DFT results

Task: estimate the r2SCAN with HSE06 band edges result for Rb on Li's site in Rb2Li14Pb3O14 (space group Immm) (site 16o at 0.23 0.34 0.13).
Answer: zero phonon line (electron capture at charge +1) 2.34 eV, relaxation energy (electron capture at charge +1) 1.03 eV, mean phonon energy (electron capture at charge +1) 57 meV, lower bound on the Huang Rhys factor (electron capture at charge +1) 18.3, classical barrier to nonradiative capture (electron capture at charge +1) 0.41 eV and emission peak if radiative (electron capture at charge +1) 1.31 eV

Q: What does r2SCAN with HSE06 band edges give for substitutional Ni on the Nb site in indium niobate (space group C2/m, monoclinic) (remark: further charges may be stable)?
A: The zero phonon line (electron capture at charge -1) is 2.89 eV, the relaxation energy (electron capture at charge -1) is 1.02 eV, the mean phonon energy (electron capture at charge -1) is 66 meV, the lower bound on the Huang Rhys factor (electron capture at charge -1) is 15.5, the classical barrier to nonradiative capture (electron capture at charge -1) is 0.85 eV and the emission peak if radiative (electron capture at charge -1) is 1.87 eV.

Task: estimate the r2SCAN with HSE06 band edges result for substitutional Ba on the Rb site in F6 Ho1 Na1 Rb2 (space group I4/m, tetragonal) (remark: further charges may be stable).
Answer: zero phonon line (hole capture at charge 0) 7.89 eV, relaxation energy (hole capture at charge 0) 2.01 eV, mean phonon energy (hole capture at charge 0) 30 meV, lower bound on the Huang Rhys factor (hole capture at charge 0) 67.3, classical barrier to nonradiative capture (hole capture at charge 0) 4.30 eV and emission peak if radiative (hole capture at charge 0) 5.88 eV

Task: estimate the r2SCAN with HSE06 band edges result for substitutional N on the O site in Ca$_3$Zn$_3$Te$_2$O$_{12}$ garnet.
Answer: zero phonon line (hole capture at charge -1) 2.64 eV, relaxation energy (hole capture at charge -1) 0.99 eV, mean phonon energy (hole capture at charge -1) 54 meV, lower bound on the Huang Rhys factor (hole capture at charge -1) 18.3, classical barrier to nonradiative capture (hole capture at charge -1) 0.68 eV and emission peak if radiative (hole capture at charge -1) 1.65 eV

Q: What does r2SCAN+rVV10 with HSE06 band edges give for interstitial Si in 2H-WS2 (space group P63/mmc)?
A: The zero phonon line (hole capture at charge +1) is 0.82 eV, the relaxation energy (hole capture at charge +1) is 0.03 eV, the emission peak if radiative (hole capture at charge +1) is 0.79 eV and the emission width at 300 K (hole capture at charge +1) is 0.09 eV.

Task: estimate the r2SCAN with HSE06 band edges result for H in an interstitial position in Ag2 Al1 Ga1 O4 (space group P$\bar{3}$m1, trigonal) (remark: further charges may be stable).
Answer: zero phonon line (hole capture at charge -1) 2.25 eV, relaxation energy (hole capture at charge -1) 0.35 eV, mean phonon energy (hole capture at charge -1) 72 meV, lower bound on the Huang Rhys factor (hole capture at charge -1) 4.8, classical barrier to nonradiative capture (hole capture at charge -1) 2.59 eV and emission peak if radiative (hole capture at charge -1) 1.90 eV

Task: estimate the r2SCAN with HSE06 band edges result for substitutional C on the O site in Mg2 O8 Pt3 (space group C2/m, monoclinic) (Wyckoff 4i, at 0.1 0 0.36 in direct coordinates) (remark: further charges may be stable).
Answer: zero phonon line (hole capture at charge -1) 2.03 eV, relaxation energy (hole capture at charge -1) 0.52 eV, mean phonon energy (hole capture at charge -1) 64 meV, lower bound on the Huang Rhys factor (hole capture at charge -1) 8.1, classical barrier to nonradiative capture (hole capture at charge -1) 1.08 eV and emission peak if radiative (hole capture at charge -1) 1.51 eV

Q: What does HSE give for Mg on Sn's site in rutile SnO2 (space group P42/mnm)?
A: The zero phonon line (electron capture at charge -1) is 1.57 eV, the relaxation energy (electron capture at charge -1) is 1.28 eV, the mean phonon energy (electron capture at charge -1) is 50 meV, the lower bound on the Huang Rhys factor (electron capture at charge -1) is 25.7 and the classical barrier to nonradiative capture (electron capture at charge -1) is 0.02 eV.

Q: What does r2SCAN+rVV10 with HSE06 band edges give for substitutional F on the O site in C$_{18}$H$_{32}$CdN$_6$O$_8$ (space group C2, monoclinic) (multiplicity 4, Wyckoff letter c, fractional position 0.07, 0.29, 0.31)?
A: The zero phonon line (hole capture at charge 0) is 3.29 eV, the relaxation energy (hole capture at charge 0) is 1.91 eV, the mean phonon energy (hole capture at charge 0) is 104 meV, the emission peak if radiative (hole capture at charge 0) is 1.38 eV and the emission width at 300 K (hole capture at charge 0) is 1.07 eV.

Q: What does r2SCAN with HSE06 band edges give for Si on B's site in Mg3(BO3)F3 (space group P63/m)?
A: The zero phonon line (hole capture at charge 0) is 4.07 eV, the relaxation energy (hole capture at charge 0) is 2.01 eV, the mean phonon energy (hole capture at charge 0) is 78 meV, the lower bound on the Huang Rhys factor (hole capture at charge 0) is 25.6, the classical barrier to nonradiative capture (hole capture at charge 0) is 0.53 eV and the emission peak if radiative (hole capture at charge 0) is 2.06 eV.

Task: estimate the r2SCAN with HSE06 band edges result for a Sr vacancy in O8 Sn1 Sr6 (space group Fm$\bar{3}$m, cubic).
Answer: zero phonon line (electron capture at charge -1) 2.31 eV, relaxation energy (electron capture at charge -1) 1.06 eV, mean phonon energy (electron capture at charge -1) 43 meV, lower bound on the Huang Rhys factor (electron capture at charge -1) 24.4, classical barrier to nonradiative capture (electron capture at charge -1) 0.37 eV and emission peak if radiative (electron capture at charge -1) 1.25 eV

Task: estimate the r2SCAN+rVV10 with HSE06 band edges result for H in an interstitial position in Ge1 K2 Se3 (space group P$\bar{1}$, triclinic).
Answer: zero phonon line (electron capture at charge 0) 1.47 eV and relaxation energy (electron capture at charge 0) 1.41 eV

Task: estimate the r2SCAN with HSE06 band edges result for substitutional Cl on the O site in Ag1 Cu1 O2 (space group C2/m, monoclinic) (remark: further charges may be stable).
Answer: zero phonon line (hole capture at charge 0) 0.55 eV, relaxation energy (hole capture at charge 0) 0.09 eV, emission peak if radiative (hole capture at charge 0) 0.46 eV and emission width at 300 K (hole capture at charge 0) 0.16 eV

Task: estimate the r2SCAN with HSE06 band edges result for substitutional Mg on the Ga site in gallium vanadate (space group Cmcm, orthorhombic) (remark: further charges may be stable).
Answer: zero phonon line (electron capture at charge 0) 4.07 eV, relaxation energy (electron capture at charge 0) 0.92 eV, mean phonon energy (electron capture at charge 0) 86 meV, lower bound on the Huang Rhys factor (electron capture at charge 0) 10.7, classical barrier to nonradiative capture (electron capture at charge 0) 2.70 eV and emission peak if radiative (electron capture at charge 0) 3.15 eV

Q: What does r2SCAN with HSE06 band edges give for K on Ba's site in BaMg3TiN4 (space group Cm) (remark: further charges may be stable)?
A: The zero phonon line (electron capture at charge 0) is 2.75 eV, the relaxation energy (electron capture at charge 0) is 0.49 eV, the mean phonon energy (electron capture at charge 0) is 57 meV, the lower bound on the Huang Rhys factor (electron capture at charge 0) is 8.6, the classical barrier to nonradiative capture (electron capture at charge 0) is 2.61 eV and the emission peak if radiative (electron capture at charge 0) is 2.26 eV.

Q: What does r2SCAN with HSE06 band edges give for substitutional Mg on the Li site in Li4 O5 U1 (space group I4/m, tetragonal)?
A: The zero phonon line (hole capture at charge 0) is 2.86 eV, the relaxation energy (hole capture at charge 0) is 0.45 eV, the mean phonon energy (hole capture at charge 0) is 88 meV, the lower bound on the Huang Rhys factor (hole capture at charge 0) is 5.1, the classical barrier to nonradiative capture (hole capture at charge 0) is 3.21 eV and the emission peak if radiative (hole capture at charge 0) is 2.41 eV.

Task: estimate the r2SCAN with HSE06 band edges result for a native Si interstitial in open-framework silicon (Si24).
Answer: zero phonon line (electron capture at charge +1) 0.60 eV, relaxation energy (electron capture at charge +1) 0.09 eV, emission peak if radiative (electron capture at charge +1) 0.50 eV and emission width at 300 K (electron capture at charge +1) 0.18 eV

Task: estimate the r2SCAN+rVV10 with HSE06 band edges result for a native O interstitial in palladium selenite (space group P2$_1$/m, monoclinic) (remark: further charges may be stable).
Answer: zero phonon line (electron capture at charge -1) 1.09 eV, relaxation energy (electron capture at charge -1) 0.42 eV, mean phonon energy (electron capture at charge -1) 60 meV, lower bound on the Huang Rhys factor (electron capture at charge -1) 6.9, classical barrier to nonradiative capture (electron capture at charge -1) 0.27 eV and emission peak if radiative (electron capture at charge -1) 0.67 eV

Q: What does r2SCAN with HSE06 band edges give for a Mg vacancy in kieserite (MgSO$_4$·H$_2$O)?
A: The zero phonon line (electron capture at charge -1) is 4.73 eV, the relaxation energy (electron capture at charge -1) is 1.61 eV, the mean phonon energy (electron capture at charge -1) is 99 meV, the lower bound on the Huang Rhys factor (electron capture at charge -1) is 16.3, the classical barrier to nonradiative capture (electron capture at charge -1) is 1.52 eV and the emission peak if radiative (electron capture at charge -1) is 3.12 eV.

Task: estimate the r2SCAN with HSE06 band edges result for substitutional Sr on the Na site in tetragonal sodium borohydride (space group P4$_2$/nmc, tetragonal).
Answer: zero phonon line (hole capture at charge 0) 6.46 eV, relaxation energy (hole capture at charge 0) 0.55 eV, mean phonon energy (hole capture at charge 0) 111 meV, lower bound on the Huang Rhys factor (hole capture at charge 0) 5.0, classical barrier to nonradiative capture (hole capture at charge 0) 15.76 eV and emission peak if radiative (hole capture at charge 0) 5.90 eV

Task: estimate the DD-RSH-CAM result for H in an interstitial position in O8 Sn3 Ti1 (space group Immm, orthorhombic) (remark: further charges may be stable).
Answer: zero phonon line (hole capture at charge 0) 3.67 eV, relaxation energy (hole capture at charge 0) 1.13 eV, mean phonon energy (hole capture at charge 0) 79 meV, lower bound on the Huang Rhys factor (hole capture at charge 0) 14.3 and emission peak if radiative (hole capture at charge 0) 2.54 eV

Task: estimate the r2SCAN with HSE06 band edges result for F on the O site in Bi2 F2 O9 Rb2 Se3 (space group Cm, monoclinic) (crystallographic site 2a located at 0.94, 0, 0.42) (remark: further charges may be stable).
Answer: zero phonon line (hole capture at charge 0) 2.29 eV, relaxation energy (hole capture at charge 0) 1.38 eV, mean phonon energy (hole capture at charge 0) 40 meV, lower bound on the Huang Rhys factor (hole capture at charge 0) 34.8, classical barrier to nonradiative capture (hole capture at charge 0) 0.15 eV and emission peak if radiative (hole capture at charge 0) 0.91 eV

Q: What does r2SCAN+rVV10 with HSE06 band edges give for a Te vacancy in bismuth telluroiodide (space group P2$_1$/m, monoclinic) (remark: further charges may be stable)?
A: The zero phonon line (hole capture at charge -2) is 1.09 eV, the relaxation energy (hole capture at charge -2) is 0.53 eV, the mean phonon energy (hole capture at charge -2) is 5 meV, the lower bound on the Huang Rhys factor (hole capture at charge -2) is 99.5, the classical barrier to nonradiative capture (hole capture at charge -2) is 0.15 eV and the emission peak if radiative (hole capture at charge -2) is 0.56 eV.

Task: estimate the HSE result for F on O's site in alpha-MoO3 (space group Pnma) (site 4c at 0.09 0.25 0.52) (remark: further charges may be stable).
Answer: zero phonon line (hole capture at charge 0) 2.36 eV, relaxation energy (hole capture at charge 0) 0.57 eV, mean phonon energy (hole capture at charge 0) 91 meV, lower bound on the Huang Rhys factor (hole capture at charge 0) 6.3, classical barrier to nonradiative capture (hole capture at charge 0) 1.40 eV and emission peak if radiative (hole capture at charge 0) 1.79 eV